{"formula": "strontium copper oxide (SrCu2O4)", "sg": "I4_1/a", "xc": "r2SCAN shifted to the HSE06 gap", "calculated onset above band gap [eV]": 0.11, "onset of direct absorption at 10 per μm [eV]": 2.58, "direct absorption at 589 nm [per μm]": 0.00, "efficiency of an ideal solar cell 0.5 μm thick by direct absorption [%]": 13.8}
{"formula": "uranium tin sulfide (USn2S4)", "sg": "Pbam", "xc": "r2SCAN+rVV10 shifted to the HSE06 gap", "calculated onset above band gap [eV]": 0.04, "onset of direct absorption at 10 per μm [eV]": 2.43, "direct absorption at 589 nm [per μm]": 3.7, "efficiency of an ideal solar cell 0.5 μm thick by direct absorption [%]": 27.5}
{"formula": "rubidium ruthenium oxide (Rb3RuO3)", "sg": "Cmcm", "xc": "r2SCAN shifted to the HSE06 gap", "calculated onset above band gap [eV]": 0.06, "onset of direct absorption at 10 per μm [eV]": 2.55, "direct absorption at 589 nm [per μm]": 0.00, "efficiency of an ideal solar cell 0.5 μm thick by direct absorption [%]": 6.3}
{"formula": "Fr2PoBr4Cl2", "sg": "I4/mmm", "xc": "r2SCAN shifted to the HSE06 gap + spin-orbit coupling", "calculated onset above band gap [eV]": 0.22, "onset of direct absorption at 10 per μm [eV]": 2.80, "direct absorption at 589 nm [per μm]": 0.00, "efficiency of an ideal solar cell 0.5 μm thick by direct absorption [%]": 8.2}
{"formula": "sodium lanthanum bismuth sulfide (Na3LaBi2S6)", "sg": "C2/m", "xc": "r2SCAN shifted to the HSE06 gap + spin-orbit coupling", "calculated onset above band gap [eV]": 0.17, "onset of direct absorption at 10 per μm [eV]": 2.62, "direct absorption at 589 nm [per μm]": 0.00, "efficiency of an ideal solar cell 0.5 μm thick by direct absorption [%]": 12.2}
{"formula": "calcium cobalt nitride (Ca3CoN3)", "sg": "Cmcm", "xc": "r2SCAN shifted to the HSE06 gap", "calculated onset above band gap [eV]": 0.00, "direct absorption at 589 nm [per μm]": 12, "efficiency of an ideal solar cell 0.5 μm thick by direct absorption [%]": 32.7}
{"formula": "BaAuTeF", "sg": "P4/nmm", "xc": "r2SCAN+rVV10 shifted to the HSE06 gap", "calculated onset above band gap [eV]": 0.43, "onset of direct absorption at 10 per μm [eV]": 2.77, "direct absorption at 589 nm [per μm]": 2.2, "efficiency of an ideal solar cell 0.5 μm thick by direct absorption [%]": 18.1}
{"formula": "W2NCl8", "sg": "P-1", "xc": "r2SCAN+U+rVV10 shifted to the HSE06 gap", "calculated onset above band gap [eV]": 0.18, "onset of direct absorption at 10 per μm [eV]": 2.60, "direct absorption at 589 nm [per μm]": 3.2, "efficiency of an ideal solar cell 0.5 μm thick by direct absorption [%]": 17.2}
{"formula": "ordered Hg0.5Zn0.5Se", "sg": "R3m", "xc": "r2SCAN+rVV10 shifted to the HSE06 gap", "calculated onset above band gap [eV]": 0.03, "onset of direct absorption at 10 per μm [eV]": 2.34, "direct absorption at 589 nm [per μm]": 8.4, "efficiency of an ideal solar cell 0.5 μm thick by direct absorption [%]": 24.0}
{"formula": "Sr4PbTe5", "sg": "I4/mmm", "xc": "r2SCAN shifted to the HSE06 gap + spin-orbit coupling", "calculated onset above band gap [eV]": 0.00, "onset of direct absorption at 10 per μm [eV]": 1.75, "direct absorption at 589 nm [per μm]": 39, "efficiency of an ideal solar cell 0.5 μm thick by direct absorption [%]": 33.2}
{"formula": "yttrium zirconium sulfide (Y2ZrS5)", "sg": "Cmcm", "xc": "r2SCAN+rVV10 shifted to the HSE06 gap", "calculated onset above band gap [eV]": 0.20, "onset of direct absorption at 10 per μm [eV]": 3.29, "direct absorption at 589 nm [per μm]": 0.00, "efficiency of an ideal solar cell 0.5 μm thick by direct absorption [%]": 7.4}
{"formula": "BaNb3O7N", "sg": "Cm", "xc": "r2SCAN shifted to the HSE06 gap", "calculated onset above band gap [eV]": 1.18, "onset of direct absorption at 10 per μm [eV]": 4.30, "direct absorption at 589 nm [per μm]": 0.00, "efficiency of an ideal solar cell 0.5 μm thick by direct absorption [%]": 3.6}
{"formula": "cesium rubidium silver antimonide (CsRbAgSb)", "sg": "Ama2", "xc": "r2SCAN+rVV10 shifted to the HSE06 gap", "calculated onset above band gap [eV]": 0.27, "onset of direct absorption at 10 per μm [eV]": 2.35, "direct absorption at 589 nm [per μm]": 1.1, "efficiency of an ideal solar cell 0.5 μm thick by direct absorption [%]": 20.9}
{"formula": "Sr4GaON3", "sg": "Pbca", "xc": "r2SCAN shifted to the HSE06 gap", "calculated onset above band gap [eV]": 0.62, "onset of direct absorption at 10 per μm [eV]": 3.39, "direct absorption at 589 nm [per μm]": 0.00, "efficiency of an ideal solar cell 0.5 μm thick by direct absorption [%]": 7.4}
{"formula": "ordered SrTe0.5Se0.5", "sg": "R-3m", "xc": "r2SCAN+rVV10 shifted to the HSE06 gap", "calculated onset above band gap [eV]": 0.70, "onset of direct absorption at 10 per μm [eV]": 3.48, "direct absorption at 589 nm [per μm]": 0.00, "efficiency of an ideal solar cell 0.5 μm thick by direct absorption [%]": 2.0}
{"formula": "NaGdTeS", "sg": "R3m", "xc": "r2SCAN+rVV10 shifted to the HSE06 gap", "calculated onset above band gap [eV]": 0.54, "onset of direct absorption at 10 per μm [eV]": 2.76, "direct absorption at 589 nm [per μm]": 0.00, "efficiency of an ideal solar cell 0.5 μm thick by direct absorption [%]": 10.3}
{"formula": "calcium copper oxide (Ca7Cu17O24)", "sg": "Pm", "xc": "r2SCAN shifted to the HSE06 gap", "calculated onset above band gap [eV]": 0.04, "onset of direct absorption at 10 per μm [eV]": 3.33, "direct absorption at 589 nm [per μm]": 0.00, "efficiency of an ideal solar cell 0.5 μm thick by direct absorption [%]": 3.3}
{"formula": "Pb2MnReO6", "sg": "I4mm", "xc": "r2SCAN+U shifted to the HSE06 gap", "calculated onset above band gap [eV]": 0.69, "onset of direct absorption at 10 per μm [eV]": 2.04, "direct absorption at 589 nm [per μm]": 14, "efficiency of an ideal solar cell 0.5 μm thick by direct absorption [%]": 13.1}
{"formula": "Ca4BiNSe", "sg": "Cmcm", "xc": "r2SCAN+rVV10 shifted to the HSE06 gap", "calculated onset above band gap [eV]": 0.32, "onset of direct absorption at 10 per μm [eV]": 2.67, "direct absorption at 589 nm [per μm]": 4.3, "efficiency of an ideal solar cell 0.5 μm thick by direct absorption [%]": 20.6}
{"formula": "Cs2UTeI5", "sg": "I4mm", "xc": "r2SCAN+U shifted to the HSE06 gap", "calculated onset above band gap [eV]": 0.07, "onset of direct absorption at 10 per μm [eV]": 1.74, "direct absorption at 589 nm [per μm]": 0.90, "efficiency of an ideal solar cell 0.5 μm thick by direct absorption [%]": 29.8}
{"formula": "gallium chromium neptunium oxide (Ga2CrNpO8)", "sg": "Cmmm", "xc": "r2SCAN shifted to the HSE06 gap", "calculated onset above band gap [eV]": 0.43, "onset of direct absorption at 10 per μm [eV]": 3.05, "direct absorption at 589 nm [per μm]": 0.00, "efficiency of an ideal solar cell 0.5 μm thick by direct absorption [%]": 6.9}
{"formula": "Cu3(TeO3)Cl3", "sg": "P-1", "xc": "r2SCAN shifted to the HSE06 gap", "calculated onset above band gap [eV]": 0.01, "onset of direct absorption at 10 per μm [eV]": 1.84, "efficiency of an ideal solar cell 0.5 μm thick by direct absorption [%]": 27.3}
{"formula": "U2H2I3Br", "sg": "P3m1", "xc": "r2SCAN+rVV10 shifted to the HSE06 gap", "calculated onset above band gap [eV]": 0.06, "onset of direct absorption at 10 per μm [eV]": 3.09, "direct absorption at 589 nm [per μm]": 2.2, "efficiency of an ideal solar cell 0.5 μm thick by direct absorption [%]": 21.8}
{"formula": "monoclinic BaBiO3", "sg": "C2/m", "xc": "r2SCAN shifted to the HSE06 gap", "calculated onset above band gap [eV]": 1.09, "onset of direct absorption at 10 per μm [eV]": 1.79, "direct absorption at 589 nm [per μm]": 56, "efficiency of an ideal solar cell 0.5 μm thick by direct absorption [%]": 7.1}
{"formula": "potassium lithium plutonium oxide (K3LiPu2O9)", "sg": "P-3m1", "xc": "r2SCAN shifted to the HSE06 gap", "calculated onset above band gap [eV]": 0.02, "onset of direct absorption at 10 per μm [eV]": 3.01, "direct absorption at 589 nm [per μm]": 0.00, "efficiency of an ideal solar cell 0.5 μm thick by direct absorption [%]": 8.2}
{"formula": "K2CeCu2S4", "sg": "C2/m", "xc": "r2SCAN shifted to the HSE06 gap", "calculated onset above band gap [eV]": 0.21, "onset of direct absorption at 10 per μm [eV]": 2.10, "direct absorption at 589 nm [per μm]": 10, "efficiency of an ideal solar cell 0.5 μm thick by direct absorption [%]": 24.9}
{"formula": "Sb8Se3S9", "sg": "P-1", "xc": "r2SCAN+rVV10 shifted to the HSE06 gap", "calculated onset above band gap [eV]": 0.15, "onset of direct absorption at 10 per μm [eV]": 2.25, "direct absorption at 589 nm [per μm]": 6.4, "efficiency of an ideal solar cell 0.5 μm thick by direct absorption [%]": 23.9}
{"formula": "bismuth nickel tin oxide (BiNi2SnO6)", "sg": "R3", "xc": "r2SCAN+U shifted to the HSE06 gap", "calculated onset above band gap [eV]": 0.39, "onset of direct absorption at 10 per μm [eV]": 1.22, "direct absorption at 589 nm [per μm]": 11, "efficiency of an ideal solar cell 0.5 μm thick by direct absorption [%]": 18.4}
{"formula": "MnInBr3", "sg": "Pnma", "xc": "r2SCAN+U+rVV10 shifted to the HSE06 gap", "calculated onset above band gap [eV]": 0.41, "onset of direct absorption at 10 per μm [eV]": 3.72, "direct absorption at 589 nm [per μm]": 0.00, "efficiency of an ideal solar cell 0.5 μm thick by direct absorption [%]": 5.1}
{"formula": "strontium tin telluride (SrSn2Te3)", "sg": "Immm", "xc": "r2SCAN+rVV10 shifted to the HSE06 gap", "calculated onset above band gap [eV]": 0.10, "onset of direct absorption at 10 per μm [eV]": 1.32, "direct absorption at 589 nm [per μm]": 61, "efficiency of an ideal solar cell 0.5 μm thick by direct absorption [%]": 27.9}
{"formula": "lanthanum phosphide (LaP5)", "sg": "P2_1/m", "xc": "r2SCAN shifted to the HSE06 gap", "calculated onset above band gap [eV]": 0.93, "onset of direct absorption at 10 per μm [eV]": 2.16, "direct absorption at 589 nm [per μm]": 8.5, "efficiency of an ideal solar cell 0.5 μm thick by direct absorption [%]": 5.2}
{"formula": "LaAu2(SO4)4", "sg": "C2/m", "xc": "r2SCAN shifted to the HSE06 gap", "calculated onset above band gap [eV]": 0.09, "onset of direct absorption at 10 per μm [eV]": 4.03, "direct absorption at 589 nm [per μm]": 0.00, "efficiency of an ideal solar cell 0.5 μm thick by direct absorption [%]": 3.9}